First-principles data

compound & space group & case & method & remark & result & expt. \\
\hline
Na5SbO5 & C2/c & - & hybrid DFT (HSE06) & - & theoretical E_g 3.40 eV & - \\
Li3PaGe2Se6 & C2/m & - & r2SCAN shifted to the HSE06 gap & - & n(589 nm, E ⊥ ab) 3.07; refractive index along the a axis at 589 nm 3.63; b-axis refractive index at 589 nm 3.64 & - \\
HfFe6Ge4Si2 & P6/mmm, hexagonal & - & PBEsol+DMFT & - & maximum dynamically screened moment of a d shell in the paramagnetic state 0.904 μ_B; highest instantaneous on-site magnetic moment of the d electrons 1.884 μ_B; mass enhancement m*/m 2.189 & - \\
ZrIrSi & P-62m, hexagonal & - & DFT (r2SCAN) & - & DOS(E_F) (with SOC) 0.43 per eV per atom; cohesive energy per atom with spin-orbit coupling (SOC) 6.70 eV atom⁻¹ & - \\
Ba4Bi2O & I4mm, tetragonal & - & hybrid DFT (HSE06) & - & volume per atom 37.7 A^3/atom & - \\
Al28.9Hf12.4O39.9N18.8 glass & - & - & r2SCAN+rVV10 & a learned potential made the glass & mass density ρ_m 5.67 g/cc & - \\
BaPt & R-3m, rhombohedral & - & DFT (r2SCAN) & doubtful & ρ(300 K) 45.1 μΩ-cm & - \\
PrB2O4Cl & P-1 & - & DFT (r2SCAN) & - & rms atomic displacement of praseodymium per Cartesian direction at 298 K 0.076 Å; rms atomic displacement of boron per Cartesian direction at 298 K 0.082 Å; rms atomic displacement of oxygen per Cartesian direction at 298 K 0.094 Å; rms atomic displacement of chlorine per Cartesian direction at 298 K 0.117 Å & - \\
TaSbO5 & C2/c, monoclinic & - & r2SCAN+rVV10 & - & maximum acousto-optical figure of merit n⁶p²/(ρv³) for longitudinal sound waves 2.46 10⁻¹⁵ s³/kg; max. Brillouin FOM (n⁷p²/ρv) 110 10⁻⁹ m² s/kg; pressure derivative of the average refractive index (dn/dP) -2.44 10⁻³ per GPa; stress-optical constant C_max 5.82 per TPa & - \\
LuF3 & Pm-3m, cubic & neutral vacant F site, 32-atom host supercell & r2SCAN+D3(BJ)-ATM & - & net spin magnetisation per cell 1 μ_B & - \\
Rb2Os2O9 & P-1, triclinic & - & hybrid DFT (HSE06) & - & theoretical E_g 2.72 eV & - \\
shandite-type Ni3In2Se2 & - & - & DFT (r2SCAN) & - & resistivity temperature coefficient α at 300 K 0.36 % per K; specific electrical resistance at 77 K 6.6 μΩ-cm; ρ_wire (8 nm, 300 K, best of three axes) 50 μΩ-cm; current-weighted MFP at 300 K 5.7 nm; Drude lifetime τ_D at T = 300 K 13 fs; κ_el at 300 K from the Wiedemann–Franz relation 20 W m⁻¹ K⁻¹ & - \\
rhombohedral perovskite LaCrO3 & - & - & DFT (r2SCAN) & - & maximum spin magnetic moment on a single atom 2.743 μ_B & LaCrO3 (perovskite, Pnma): ordered moment = 2.8 μB (for Cr) \\
Na2PbNp3S8 & R3m, rhombohedral & - & r2SCAN+rVV10 & - & heat of formation -1.53 eV atom⁻¹ & - \\
Ga4BiSb2Te & I-42m, tetragonal & - & r2SCAN+rVV10 & - & PDOS(E_F) of tellurium 5s orbitals per eV per atom of Te 0.056; PDOS(E_F) of tellurium 5p orbitals per eV per atom of Te 0.28 & - \\
Ba3SrGe2 & Ibam & - & DFT (r2SCAN) & - & occupation n_5p per Ba atom 6.0; normalized first moment of the occupied Ba 5p projected density of states about the VBM -14.29 eV; occupation n_4s per Ge atom 1.7; normalized first moment of the occupied Ge 4s projected density of states about the VBM -7.26 eV; occupation n_4p per Ge atom 4.3; normalized first moment of the occupied Ge 4p projected density of states about the VBM -1.05 eV & - \\
BaSc2P2 & P-3m1, trigonal & - & DFT (r2SCAN) & The state that began with all its spins parallel has moments of quite other sizes, and lies 11 meV per spin above this order in r2SCAN+rVV10, which is far more than in the model. So its spins don't follow the model, and none of these values can be relied on & mean combined spin moment of each Sc atom and the polarization it induces 0.40 μ_B & - \\
MnFe4Al3 & P4/mmm, tetragonal & - & DFT (r2SCAN) & - & magnetisation μ_0M 0.44 T; spin polarisation at the Fermi level -19 % & - \\
Li5CrBr4Cl4 & Cmmm, orthorhombic & - & r2SCAN+U & - & theoretical E_g 2.41 eV & - \\
Cu(111)/TaN-terminated ε-TaN-type TaN(0001) interface & - & - & r2SCAN+rVV10 & - & work of separation 2.08 J m⁻²; work of adhesion (lesser of the work of separation and twice the metal surface energy) 2.08 J m⁻²; equilibrium contact angle 83.1 °; interfacial separation 2.02 Å & - \\
SrMgAg2Zn2 & P-3m1 & - & DFT (LDA) & - & N(E) within ~0.2 eV of E_F 0.420 states/eV per atom & - \\
CdI2-type SiS2 & - & - & phonons at Γ and the response to a field (r2SCAN+rVV10) & - & static dielectric constant used in AMSET 10.7; effective energy of the polar optical phonons 62 meV & - \\
Sr2LaTe3 & P-3m1, trigonal & - & r2SCAN+rVV10 & - & theoretical band gap including spin-orbit coupling 0.00 eV & - \\
K2CdMnBr6 & P2_1/c, monoclinic & - & r2SCAN+U+rVV10 & - & average QTAIM atomic volume of K 21.2 Å^3; average QTAIM atomic volume of Cd 17.0 Å^3; average QTAIM atomic volume of Mn 12.3 Å^3; average QTAIM atomic volume of Br 36.8 Å^3 & - \\